Calculated properties

According to r2SCAN meta-GGA, LiBiS2 (Fd-3m) has a conventional cell volume of 1383 Å³, a number of formula units Z of 16 and a volume per atom of 21.61 Å³.

At the AM05 level, AlBP2 (P-4m2) shows a unit cell volume (Z = 1) of 63.75 Å³.

According to r2SCAN+rVV10, Ti3GeO8 (C222) has a cell volume of 266.6 Å³ and a number of atoms in the cell of 24.

At the AM05 level, AlCo3Sc2 (R-3m) shows a unit cell volume (hexagonal axes) of 247.3 Å³, a number of formula units Z of 3 and a volume per atom of 13.74 Å³.